Calculated properties

| Compound | Symmetry | Functional | Result |
|---|---|---|---|
| PuPaZn$_2$O$_8$ | Cmmm | r²SCAN | valence band effective density of states N$_v$ at 300 K 2.1e+20 per cm³; ΔE to next VB (same spin) 0.19 eV; energy distance to the opposite-spin VBM 0.02 eV |
| NiCs$_2$Br$_5$ | I4mm | r²SCAN+U+rVV10 | valence band effective density of states N$_v$ at 300 K 1.8e+20 per cm³; ΔE to next VB (same spin) 0.00 eV; energy distance to the opposite-spin VBM 0.03 eV |
| AmCs$_2$Br$_6$ | P$\bar{3}$m1 | r²SCAN+rVV10 | valence band effective density of states N$_v$ at 300 K 3.1e+19 per cm³; ΔE to next VB (same spin) 0.32 eV; energy distance to the opposite-spin VBM 0.49 eV |
| La2AlCrS6 | P21/c | r²SCAN | valence band effective density of states N$_v$ at 300 K 6.7e+19 per cm³; ΔE to next VB (same spin) 0.00 eV; energy distance to the opposite-spin VBM 0.01 eV |
| V$_6$O$_7$F$_5$ | P1 | r²SCAN+U | valence band effective density of states N$_v$ at 300 K 1.9e+20 per cm³; ΔE to next VB (same spin) 0.17 eV; energy distance to the opposite-spin VBM 2.13 eV |
| Ag$_2$F$_5$ | P$\bar{1}$ | r²SCAN | valence band effective density of states N$_v$ at 300 K 7.6e+19 per cm³; ΔE to next VB (same spin) 0.13 eV; energy distance to the opposite-spin VBM 0.12 eV |
| VLiF$_4$ | P2$_1$/c | r²SCAN+U | valence band effective density of states N$_v$ at 300 K 6e+20 per cm³; ΔE to next VB (same spin) 0.00 eV |
| C$_{20}$H$_{22}$N$_2$NiO$_{10}$S$_2$ | P$\bar{1}$ | r²SCAN+rVV10 | valence band effective density of states N$_v$ at 300 K 8.4e+20 per cm³; ΔE to next VB (same spin) 0.52 eV; energy distance to the opposite-spin VBM 0.41 eV |